DFT results

Na3Al3Te2O12 (Ia-3d) by r2SCAN → volume of the unit cell (Z = 8) 1816 Å³
Sr3(BO3)P (P63/mmc) by r2SCAN → unit cell volume (Z = 2) 305.6 Å³, volume per atom 19.10 Å³
purple plague (AuAl2) by rSCAN → cell volume (12 atoms) 217.9 Å³
In2AsBi (P-4m2) by r2SCAN → volume of the conventional unit cell 105.9 Å³, number of formula units Z 1